First-principles data

WPd<sub>4</sub> (R-3m) / PBEsol+DMFT / largest persistent d-electron local moment in the paramagnet 0.054 μB / max. instantaneous d moment 0.794 μB / ratio of the quasiparticle effective mass to the band mass 1.079
Fe3As (P63/mmc) / PBEsol+DMFT / largest persistent d-electron local moment in the paramagnet 1.860 μB / max. instantaneous d moment 2.374 μB / ratio of the quasiparticle effective mass to the band mass 5.093
Ti2CN (Pnnm), on the lattice of Zr2CN / PBEsol+DMFT / largest persistent d-electron local moment in the paramagnet 0.072 μB / max. instantaneous d moment 1.485 μB / ratio of the quasiparticle effective mass to the band mass 1.167
Pd3Ni (I4/mmm) / PBEsol+DMFT / largest persistent d-electron local moment in the paramagnet 0.802 μB / max. instantaneous d moment 1.056 μB
NiTlS (C2/m) / PBEsol+DMFT / largest persistent d-electron local moment in the paramagnet 0.150 μB / max. instantaneous d moment 0.996 μB / ratio of the quasiparticle effective mass to the band mass 1.345
La<sub>2</sub>FeZnO<sub>6</sub> (R-3), Ti on the La site, on 1 of 8 sublattice sites / PBEsol+DMFT / largest persistent d-electron local moment in the paramagnet 4.600 μB / max. instantaneous d moment 4.637 μB
LiZrPdIn (P4/nmm), on the lattice of LiZrNiIn / PBEsol+DMFT / largest persistent d-electron local moment in the paramagnet 0.013 μB / max. instantaneous d moment 0.826 μB / ratio of the quasiparticle effective mass to the band mass 1.010
Mo (Im-3m), -0.75% biaxial strain in the (111) plane / PBEsol+DMFT / largest persistent d-electron local moment in the paramagnet 0.000 μB / max. instantaneous d moment 1.748 μB / ratio of the quasiparticle effective mass to the band mass 1.100
VSn<sub>4</sub>Te<sub>10</sub> (P-3m1), uniaxial strain ε = -2% along [11-20] / PBEsol+DMFT / largest persistent d-electron local moment in the paramagnet 2.483 μB / max. instantaneous d moment 2.807 μB
Pb2NiF6 (P-3), on the lattice of Sn2NiF6 / PBEsol+DMFT / largest persistent d-electron local moment in the paramagnet 1.934 μB / max. instantaneous d moment 1.951 μB
La<sub>2</sub>VNiO<sub>6</sub> (R-3), ε<sub>biax</sub> = +1% in the (0001) plane, all other strains zero / PBEsol+DMFT (remark: not the ground state) / largest persistent d-electron local moment in the paramagnet 1.847 μB / max. instantaneous d moment 1.897 μB
ZrRhNiCu (Pmmm), uniaxial strain ε = +3% along [001] / PBEsol+DMFT / largest persistent d-electron local moment in the paramagnet 0.028 μB / max. instantaneous d moment 1.179 μB / ratio of the quasiparticle effective mass to the band mass 1.060